Computed values

PtCoVNb (space group #47) by r²SCAN → absolute value of the nuclear quadrupole coupling constant of vanadium 2.31 MHz, highest V NQR frequency 0.491 MHz, Co-site Vzz 1.83 ×10²¹ V/m², absolute value of the nuclear quadrupole coupling constant of cobalt 18.6 MHz, highest Co NQR frequency 3.99 MHz
ZnPd6Ba2P (space group #166) by r²SCAN → absolute value of the nuclear quadrupole coupling constant of zinc 37.4 MHz, highest Zn NQR frequency 11.2 MHz, P-site Vzz 3.52 ×10²¹ V/m², ηQ(P) 0.00
ScLa2BaO5 (space group #71) by r²SCAN → absolute value of the nuclear quadrupole coupling constant of lanthanum 62.5 MHz, highest La NQR frequency 12.9 MHz, Sc-site Vzz -4.44 ×10²¹ V/m², ηQ(Sc) 0.71, absolute value of the nuclear quadrupole coupling constant of scandium 23.6 MHz, highest Sc NQR frequency 4.79 MHz
C12H21F2NO3S (space group #4) by r²SCAN+rVV10 → absolute value of the nuclear quadrupole coupling constant of sulfur 34.0 MHz, highest S NQR frequency 17.6 MHz
PdCo2K2Se4 (space group #69) by r²SCAN → absolute value of the nuclear quadrupole coupling constant of cobalt 105 MHz, highest Co NQR frequency 21.6 MHz, Se-site Vzz 8.38 ×10²¹ V/m², ηQ(Se) 0.76
CrMn2Co (space group P4/mmm) by r²SCAN → absolute value of the nuclear quadrupole coupling constant of manganese 4.89 MHz, highest Mn NQR frequency 1.47 MHz, Co-site Vzz 1.06 ×10²¹ V/m², ηQ(Co) 0.00, absolute value of the nuclear quadrupole coupling constant of cobalt 10.7 MHz, highest Co NQR frequency 2.30 MHz
Li3CuI4 (space group I-42m) by r²SCAN+rVV10 → absolute value of the nuclear quadrupole coupling constant of iodine 217 MHz, highest I NQR frequency 65.2 MHz
Sr2PdCu4Sb3 (space group P-4m2) by r²SCAN → absolute value of the nuclear quadrupole coupling constant of palladium 117 MHz, highest Pd NQR frequency 35.2 MHz